Within r2SCAN+rVV10, PbAl2Cl8 in No. 15 is found to have a conduction-band effective mass at 2° from the c axis of 1.6 mₑ, an effective mass of electrons at an angle of 2° to the normal of the (100) plane of 3.3 mₑ and a conduction-band effective mass along b of 5.0 mₑ.
Within r2SCAN+rVV10, AgPb2Cl5 in No. 15 is found to have an effective mass of electrons at an angle of 5° to the crystallographic a axis of 0.56 mₑ, an effective mass of electrons at an angle of 5° to the normal of the ab plane of 1.4 mₑ and a conduction-band effective mass along b of 2.7 mₑ.
PuOsH5 in No. 63 was studied in r2SCAN, where its electron mass parallel to the a-axis equals 2.2 mₑ, its m_e* along c equals 7.8 mₑ and its conduction-band effective mass along b equals 11 mₑ.
Within r2SCAN, BaC2O4 in P-1 is found to have an electron m* at 28° relative to [10−1] of 2.1 mₑ, an electron m* at 11° relative to [111] of 3.6 mₑ and a m_e* at 16° from the (010) plane normal of 21 mₑ.
TlAg2GaF6 in No. 148 was studied in r2SCAN, where its electron mass m* in the basal (ab) plane equals 0.80 mₑ and its m_e* along c equals 0.82 mₑ.
CsRuF5 in No. 15 was studied in r2SCAN, where its m_e* along c equals 23 mₑ.
Within r2SCAN+U, MnHPO3 in No. 14 is found to have an effective mass of electrons at an angle of 7° to the crystallographic a axis of 2.9 mₑ, a conduction-band effective mass along b of 9.1 mₑ and an effective mass of electrons at an angle of 7° to the normal of the ab plane of 9.3 mₑ.
Within r2SCAN, K2ZnPt2O6 in No. 12 is found to have an electron m* at 18° relative to [10−1] of 1.3 mₑ, a conduction-band effective mass along b of 1.5 mₑ and an electron m* at 9° relative to [101] of 6.2 mₑ.
Within r2SCAN+rVV10, RbAuBr6 in No. 2 is found to have an electron m* at 20° relative to [01−1] of 0.75 mₑ, an electron m* at 10° relative to [1−1−1] of 0.78 mₑ and an electron m* at 28° relative to [111] of 15 mₑ.
Within r2SCAN, Li4Sc3AlSe8 in No. 166 is found to have an electron mass m* in the basal (ab) plane of 0.30 mₑ and a m_e* along c of 5.8 mₑ.
CaMg2S3 in P-3m1 was studied in r2SCAN, where its electron mass m* in the basal (ab) plane equals 0.49 mₑ and its m_e* along c equals 0.58 mₑ.
PrSbO4 in P21/c was studied in r2SCAN, where its conduction-band effective mass at 7° from the c axis equals 0.43 mₑ, its conduction-band effective mass along b equals 0.47 mₑ and its effective mass of electrons at an angle of 7° to the normal of the (100) plane equals 0.57 mₑ.
Ca3Bi2 in No. 167 was studied in r2SCAN+rVV10, where its electron mass m* in the basal (ab) plane equals 0.22 mₑ and its m_e* along c equals 0.13 mₑ.
Tl2MnNp2S6 in No. 12 was studied in r2SCAN+rVV10, where its effective mass of electrons at an angle of 2° to the crystallographic a axis equals 12 mₑ, its conduction-band effective mass along b equals 16 mₑ and its effective mass of electrons at an angle of 2° to the normal of the ab plane equals 47 mₑ.
Li2TbSbS4 in No. 10 was studied in r2SCAN, where its conduction-band effective mass along b equals 0.22 mₑ, its m_e* along c equals 0.54 mₑ and its effective electron mass along a* equals 5.5 mₑ.
(H3O)TcO4 in No. 1 was studied in r2SCAN+rVV10, where its electron effective mass along [110] equals 2.8 mₑ, its electron m* at 3° relative to [1−10] equals 3.2 mₑ and its effective electron mass along c* equals 18 mₑ.
Within r2SCAN+U, MgV4O10 in Amm2 is found to have a conduction-band effective mass along b of 1.9 mₑ.
Cs2Sr(SeO3)2 in R-3m was studied in r2SCAN, where its electron mass m* in the basal (ab) plane equals 1.6 mₑ and its m_e* along c equals 4.3 mₑ.
Within r2SCAN+rVV10, CoSc7I12 in No. 148 is found to have an electron mass m* in the basal (ab) plane of 6.8 mₑ and a m_e* along c of 4.3 mₑ.
Within r2SCAN, KMg3AlSi3O10(OH)2 in No. 1 is found to have an electron effective mass at 3° from the b axis of 0.50 mₑ, an effective mass of electrons at an angle of 3° to the normal of the (100) plane of 0.51 mₑ and an effective electron mass along c* of 0.72 mₑ.
Within r2SCAN+rVV10, CsLuBeSe3 in No. 63 is found to have an electron mass parallel to the a-axis of 0.24 mₑ, a m_e* along c of 1.2 mₑ and a conduction-band effective mass along b of 1.4 mₑ.
Cs2AcScTe4 in No. 10 was studied in r2SCAN+rVV10, where its conduction-band effective mass along b equals 0.48 mₑ, its effective mass of electrons at an angle of 6° to the normal of the (100) plane equals 0.77 mₑ and its conduction-band effective mass at 6° from the c axis equals 1.1 mₑ.
Within r2SCAN+rVV10, Cs2PdAt2Cl4 in No. 139 is found to have an electron mass m* in the basal (ab) plane of 2.5 mₑ and a m_e* along c of 0.083 mₑ.
Within r2SCAN+U, CoMn2SiO4 in Cm is found to have a conduction-band effective mass along b of 0.71 mₑ, an effective mass of electrons at an angle of 13° to the normal of the ab plane of 0.92 mₑ and an effective mass of electrons at an angle of 13° to the crystallographic a axis of 1.4 mₑ.
BaC2S2O6F6 in No. 15 was studied in r2SCAN+rVV10, where its conduction-band effective mass along b equals 2.0 mₑ, its effective mass of electrons at an angle of 6° to the normal of the ab plane equals 2.2 mₑ and its effective mass of electrons at an angle of 6° to the crystallographic a axis equals 5.8 mₑ.
Rb2Y2PaSe6 in No. 12 was studied in r2SCAN+rVV10, where its electron mass parallel to the a-axis equals 1.8 mₑ, its conduction-band effective mass along b equals 2.0 mₑ and its effective electron mass along c* equals 3.0 mₑ.
PbY2Br2 in No. 166 was studied in r2SCAN+rVV10, where its electron mass m* in the basal (ab) plane equals 0.26 mₑ and its m_e* along c equals 3.3 mₑ.
Within r2SCAN, Ce2US5 in No. 62 is found to have a conduction-band effective mass along b of 0.56 mₑ, an electron mass parallel to the a-axis of 1.1 mₑ and a m_e* along c of 1.2 mₑ.
MgFeTiO4 in P41 was studied in r2SCAN+U, where its electron mass m* in the basal (ab) plane equals 3.5 mₑ and its m_e* along c equals 12 mₑ.
Li3Ni4O8 in No. 12 was studied in r2SCAN+U, where its conduction-band effective mass along b equals 1.6 mₑ, its electron m* at 13° relative to [10−1] equals 3.3 mₑ and its electron m* at 23° relative to [101] equals 6.9 mₑ.
Within r2SCAN, KAuC2 in No. 123 is found to have an electron mass m* in the basal (ab) plane of 0.70 mₑ and a m_e* along c of 0.24 mₑ.
Within r2SCAN+U+rVV10, Mn2(OH)2BrCl in No. 156 is found to have an electron mass m* in the basal (ab) plane of 0.41 mₑ and a m_e* along c of 0.33 mₑ.